Calculated properties

Q: What does r2SCAN with HSE06 band edges give for Ba vacancy in BaCa(CO3)2 (space group P21/m) (remark: further charges may be stable)?
A: The zero phonon line (electron capture at charge -1) is 4.58 eV, the relaxation energy (electron capture at charge -1) is 1.30 eV, the mean phonon energy (electron capture at charge -1) is 89 meV, the classical barrier to nonradiative capture (electron capture at charge -1) is 2.06 eV, the emission peak if radiative (electron capture at charge -1) is 3.28 eV and the emission width at 300 K (electron capture at charge -1) is 0.83 eV.

Q: What does r2SCAN with HSE06 band edges give for a V_{S} center in monoclinic Ga₂S₃ (Wyckoff position 4a (0.2, 0.09, 0.63))?
A: The zero phonon line (electron capture at charge +2) is 1.95 eV, the relaxation energy (electron capture at charge +2) is 1.26 eV, the mean phonon energy (electron capture at charge +2) is 13 meV, the lower bound on the Huang Rhys factor (electron capture at charge +2) is 99.8, the classical barrier to nonradiative capture (electron capture at charge +2) is 0.09 eV and the emission peak if radiative (electron capture at charge +2) is 0.69 eV.

Task: estimate the r2SCAN with HSE06 band edges result for interstitial O in Mg6GeO8 (space group Fm-3m).
Answer: zero phonon line (hole capture at charge -1) 4.51 eV, relaxation energy (hole capture at charge -1) 2.42 eV, mean phonon energy (hole capture at charge -1) 55 meV, lower bound on the Huang Rhys factor (hole capture at charge -1) 43.8, classical barrier to nonradiative capture (hole capture at charge -1) 0.45 eV and emission peak if radiative (hole capture at charge -1) 2.09 eV

Q: What does r2SCAN+rVV10 with HSE06 band edges give for a Sᵢ center in Cd₃SeS₂ (space group Fdd2)?
A: The zero phonon line (electron capture at charge +1) is 1.47 eV, the relaxation energy (electron capture at charge +1) is 0.37 eV, the mean phonon energy (electron capture at charge +1) is 35 meV, the lower bound on the Huang Rhys factor (electron capture at charge +1) is 10.5, the classical barrier to nonradiative capture (electron capture at charge +1) is 0.81 eV and the emission peak if radiative (electron capture at charge +1) is 1.10 eV.

Task: estimate the r2SCAN with HSE06 band edges result for a S_{F} center in perovskite KMgF₃ (remark: further charges may be stable).
Answer: zero phonon line (hole capture at charge -1) 5.33 eV, relaxation energy (hole capture at charge -1) 1.22 eV, mean phonon energy (hole capture at charge -1) 55 meV, lower bound on the Huang Rhys factor (hole capture at charge -1) 22.3, classical barrier to nonradiative capture (hole capture at charge -1) 3.46 eV and emission peak if radiative (hole capture at charge -1) 4.11 eV

Q: What does r2SCAN with HSE06 band edges give for a V_{F} center in Sr₂TeF₂ (space group I4/mmm)?
A: The zero phonon line (electron capture at charge +1) is 1.62 eV and the mean phonon energy (electron capture at charge +1) is 22 meV.

Q: What does r2SCAN+rVV10 with HSE06 band edges give for a V_{Se} center in ZnIn₂Te₃Se (space group P1) (remark: further charges may be stable)?
A: The zero phonon line (electron capture at charge +2) is 1.11 eV, the relaxation energy (electron capture at charge +2) is 0.84 eV, the mean phonon energy (electron capture at charge +2) is 7 meV, the lower bound on the Huang Rhys factor (electron capture at charge +2) is 112.7 and the classical barrier to nonradiative capture (electron capture at charge +2) is 0.02 eV.

Task: estimate the r2SCAN+rVV10 with HSE06 band edges result for a Hᵢ center in antifluorite K₂PtCl₆.
Answer: zero phonon line (hole capture at charge 0) 1.99 eV, relaxation energy (hole capture at charge 0) 1.02 eV, mean phonon energy (hole capture at charge 0) 38 meV, classical barrier to nonradiative capture (hole capture at charge 0) 0.23 eV, emission peak if radiative (hole capture at charge 0) 0.97 eV and emission width at 300 K (hole capture at charge 0) 0.59 eV

Q: What does r2SCAN with HSE06 band edges give for V on Zn's site in ZnBe2Se3 (space group Cc)?
A: The zero phonon line (electron capture at charge +1) is 2.14 eV, the relaxation energy (electron capture at charge +1) is 0.36 eV, the mean phonon energy (electron capture at charge +1) is 38 meV, the lower bound on the Huang Rhys factor (electron capture at charge +1) is 9.4, the classical barrier to nonradiative capture (electron capture at charge +1) is 2.20 eV and the emission peak if radiative (electron capture at charge +1) is 1.78 eV.

Task: estimate the r2SCAN with HSE06 band edges result for an As_{Ga} center in ordered In₀.₁₂₅Ga₀.₈₇₅As (space group F-43m) (24g site at (0.0, 0.25, 0.25)) (remark: further charges may be stable).
Answer: zero phonon line (hole capture at charge 0) 0.61 eV, relaxation energy (hole capture at charge 0) 0.13 eV, mean phonon energy (hole capture at charge 0) 23 meV, lower bound on the Huang Rhys factor (hole capture at charge 0) 5.7, classical barrier to nonradiative capture (hole capture at charge 0) 0.44 eV and emission peak if radiative (hole capture at charge 0) 0.48 eV

Q: What does r2SCAN with HSE06 band edges give for a V_{Cd} center in BeCdGe₂P₄ (space group I-4) (remark: further charges may be stable)?
A: The zero phonon line (electron capture at charge +1) is 1.19 eV, the relaxation energy (electron capture at charge +1) is 0.23 eV, the mean phonon energy (electron capture at charge +1) is 28 meV, the lower bound on the Huang Rhys factor (electron capture at charge +1) is 8.0, the classical barrier to nonradiative capture (electron capture at charge +1) is 1.04 eV and the emission peak if radiative (electron capture at charge +1) is 0.97 eV.

Task: estimate the r2SCAN+rVV10 with HSE06 band edges result for a S_{O} center in orthorhombic MoO₃ (Wyckoff site 4c, atomic coordinates 0.23, 0.25, 0.03) (remark: further charges may be stable).
Answer: zero phonon line (hole capture at charge 0) 1.65 eV, relaxation energy (hole capture at charge 0) 0.89 eV, mean phonon energy (hole capture at charge 0) 57 meV, classical barrier to nonradiative capture (hole capture at charge 0) 0.16 eV, emission peak if radiative (hole capture at charge 0) 0.76 eV and emission width at 300 K (hole capture at charge 0) 0.59 eV

Q: What does r2SCAN+rVV10 with HSE06 band edges give for a Hf_{La} center in LaPS₄ (space group I4₁/acd) (Wyckoff position 8a (0, 0.25, 0.38)) (remark: further charges may be stable)?
A: The zero phonon line (hole capture at charge -1) is 2.46 eV, the relaxation energy (hole capture at charge -1) is 1.00 eV, the mean phonon energy (hole capture at charge -1) is 24 meV, the lower bound on the Huang Rhys factor (hole capture at charge -1) is 42.0, the classical barrier to nonradiative capture (hole capture at charge -1) is 0.54 eV and the emission peak if radiative (hole capture at charge -1) is 1.46 eV.

Q: What does r2SCAN with HSE06 band edges give for Mg vacancy in Na4MgTeO6 (space group C2)?
A: The zero phonon line (electron capture at charge -1) is 1.97 eV, the relaxation energy (electron capture at charge -1) is 1.31 eV, the mean phonon energy (electron capture at charge -1) is 57 meV, the lower bound on the Huang Rhys factor (electron capture at charge -1) is 22.9 and the classical barrier to nonradiative capture (electron capture at charge -1) is 0.08 eV.

Q: What does r2SCAN with HSE06 band edges give for a Sm_{Hf} center in ordered Hf₀.₂₅Ti₀.₇₅O₂ (space group P-1)?
A: The zero phonon line (electron capture at charge 0) is 3.07 eV, the relaxation energy (electron capture at charge 0) is 1.00 eV, the mean phonon energy (electron capture at charge 0) is 62 meV, the lower bound on the Huang Rhys factor (electron capture at charge 0) is 16.1, the classical barrier to nonradiative capture (electron capture at charge 0) is 1.08 eV and the emission peak if radiative (electron capture at charge 0) is 2.07 eV.

Q: What does r2SCAN with HSE06 band edges give for a Ni_{Nb} center in KNb₃O₈ (space group Cmcm) (at (0, 0.37, 0.06), Wyckoff 8f) (remark: further charges may be stable)?
A: The zero phonon line (electron capture at charge +1) is 2.38 eV, the relaxation energy (electron capture at charge +1) is 1.25 eV, the mean phonon energy (electron capture at charge +1) is 70 meV and the emission width at 300 K (electron capture at charge +1) is 0.74 eV.

Q: What does r2SCAN with HSE06 band edges give for a V_{Cd} center in CdGaAsS (space group R3m) (remark: further charges may be stable)?
A: The zero phonon line (electron capture at charge -1) is 0.53 eV, the relaxation energy (electron capture at charge -1) is 0.65 eV, the mean phonon energy (electron capture at charge -1) is 20 meV, the lower bound on the Huang Rhys factor (electron capture at charge -1) is 32.2 and the classical barrier to nonradiative capture (electron capture at charge -1) is 0.01 eV.

Q: What does r2SCAN with HSE06 band edges give for a V_{F} center in AgZnAlF₆ (space group P-31c)?
A: The zero phonon line (hole capture at charge -1) is 2.94 eV.

Task: estimate the r2SCAN+rVV10 with HSE06 band edges result for a Hᵢ center in HfMo₂O₈ (space group P-31c).
Answer: zero phonon line (hole capture at charge 0) 3.81 eV, mean phonon energy (hole capture at charge 0) 89 meV, emission peak if radiative (hole capture at charge 0) 2.90 eV and emission width at 300 K (hole capture at charge 0) 0.69 eV

Q: What does r2SCAN with HSE06 band edges give for a V_{Na} center in NaGaO₂ (space group Pna2₁) (remark: further charges may be stable)?
A: The zero phonon line (electron capture at charge 0) is 2.89 eV, the relaxation energy (electron capture at charge 0) is 1.05 eV, the mean phonon energy (electron capture at charge 0) is 52 meV, the lower bound on the Huang Rhys factor (electron capture at charge 0) is 20.3, the classical barrier to nonradiative capture (electron capture at charge 0) is 0.80 eV and the emission peak if radiative (electron capture at charge 0) is 1.84 eV.

Task: estimate the r2SCAN+rVV10 with HSE06 band edges result for a Fe_{Al} center in SrAl₂Se₄ (space group Cccm).
Answer: zero phonon line (hole capture at charge -1) 2.05 eV, relaxation energy (hole capture at charge -1) 0.35 eV, mean phonon energy (hole capture at charge -1) 28 meV, lower bound on the Huang Rhys factor (hole capture at charge -1) 12.6, classical barrier to nonradiative capture (hole capture at charge -1) 2.04 eV and emission peak if radiative (hole capture at charge -1) 1.70 eV

Task: estimate the r2SCAN with HSE06 band edges result for a Nᵢ center in ordered Sc₀.₂₅Ga₀.₇₅N (space group Cm).
Answer: zero phonon line (electron capture at charge +2) 2.09 eV and relaxation energy (electron capture at charge +2) 1.28 eV

Task: estimate the r2SCAN with HSE06 band edges result for Ce vacancy in CeHf3O8 (space group P-1).
Answer: zero phonon line (hole capture at charge -2) 2.02 eV, relaxation energy (hole capture at charge -2) 1.07 eV and classical barrier to nonradiative capture (hole capture at charge -2) 0.21 eV

Q: What does r2SCAN with HSE06 band edges give for a Cr_{Cu} center in Cu₂CdSiTeSe₃ (space group Cm)?
A: The zero phonon line (hole capture at charge 0) is 0.78 eV, the relaxation energy (hole capture at charge 0) is 0.10 eV, the emission peak if radiative (hole capture at charge 0) is 0.67 eV and the emission width at 300 K (hole capture at charge 0) is 0.17 eV.

Task: estimate the r2SCAN+rVV10 with HSE06 band edges result for a Ni_{Ge} center in alpha-GeTe.
Answer: zero phonon line (hole capture at charge -1) 0.40 eV

Task: estimate the r2SCAN with HSE06 band edges result for a Zn_{S} center in ZnS (space group P3m1) (on the 1b lattice site, (x, y, z) = (1/3, 2/3, 0.84)).
Answer: zero phonon line (hole capture at charge +1) 1.70 eV, relaxation energy (hole capture at charge +1) 0.57 eV, mean phonon energy (hole capture at charge +1) 25 meV, lower bound on the Huang Rhys factor (hole capture at charge +1) 23.2, classical barrier to nonradiative capture (hole capture at charge +1) 0.55 eV and emission peak if radiative (hole capture at charge +1) 1.13 eV

Q: What does r2SCAN with HSE06 band edges give for a Sc_{Ca} center in CaSc₂TiO₆ (space group R3) (remark: further charges may be stable; Its formation energy is below zero at every Fermi level, so either the crystal takes up this defect in bulk, or a competing phase that would limit it isn't listed)?
A: The zero phonon line (hole capture at charge 0) is 4.10 eV, the relaxation energy (hole capture at charge 0) is 0.94 eV, the mean phonon energy (hole capture at charge 0) is 71 meV, the lower bound on the Huang Rhys factor (hole capture at charge 0) is 13.3, the classical barrier to nonradiative capture (hole capture at charge 0) is 2.65 eV and the emission peak if radiative (hole capture at charge 0) is 3.16 eV.

Q: What does r2SCAN with HSE06 band edges give for La on Sr's site in Sr2CoTaO6 (space group Fm-3m) (remark: further charges may be stable)?
A: The zero phonon line (hole capture at charge 0) is 3.57 eV, the relaxation energy (hole capture at charge 0) is 0.68 eV, the mean phonon energy (hole capture at charge 0) is 91 meV, the lower bound on the Huang Rhys factor (hole capture at charge 0) is 7.4, the classical barrier to nonradiative capture (hole capture at charge 0) is 3.10 eV and the emission peak if radiative (hole capture at charge 0) is 2.90 eV.

Q: What does r2SCAN with HSE06 band edges give for a V_{O} center in Ba₃Lu₄O₉ (space group R32) (crystallographic site 9d, x/a = 0.55, y/b = 0, z/c = 0) (remark: further charges may be stable; The perfect crystal gains by a distortion that a defect or a carrier set off in another calculation, so it is probably unstable at 0 K, and these numbers are for the undistorted form; From another starting structure this defect rearranged the whole cell, so a lower form exists, its energies are upper limits, and its levels may be wrong)?
A: The zero phonon line (hole capture at charge +1) is 2.97 eV, the relaxation energy (hole capture at charge +1) is 0.92 eV, the mean phonon energy (hole capture at charge +1) is 41 meV, the lower bound on the Huang Rhys factor (hole capture at charge +1) is 22.5, the classical barrier to nonradiative capture (hole capture at charge +1) is 1.15 eV and the emission peak if radiative (hole capture at charge +1) is 2.05 eV.

Q: What does r2SCAN+rVV10 with HSE06 band edges give for a Re_{Mo} center in 2H-MoTe₂?
A: The zero phonon line (hole capture at charge 0) is 0.89 eV, the relaxation energy (hole capture at charge 0) is 0.22 eV, the mean phonon energy (hole capture at charge 0) is 14 meV, the lower bound on the Huang Rhys factor (hole capture at charge 0) is 15.1, the classical barrier to nonradiative capture (hole capture at charge 0) is 0.52 eV and the emission peak if radiative (hole capture at charge 0) is 0.67 eV.

Q: What does r2SCAN with HSE06 band edges give for Ni on Sc's site in Sc2O2S (space group P63/mmc)?
A: The zero phonon line (hole capture at charge -2) is 2.69 eV, the mean phonon energy (hole capture at charge -2) is 38 meV and the emission peak if radiative (hole capture at charge -2) is 1.87 eV.

Task: estimate the r2SCAN+rVV10 with HSE06 band edges result for Cd on Te's site in Mg3CdTe4 (space group P-4m2) (site 2g at 0 0.5 0.63).
Answer: zero phonon line (electron capture at charge +1) 1.39 eV, relaxation energy (electron capture at charge +1) 0.76 eV, emission peak if radiative (electron capture at charge +1) 0.63 eV and emission width at 300 K (electron capture at charge +1) 0.47 eV